First-principles data

At the r²SCAN+U level, cobalt(III) oxide (space group R$\bar{3}$c, rhombohedral) shows a cell volume V (hexagonal axes) of 254.7 Å³ and a number of atoms in the cell of 30.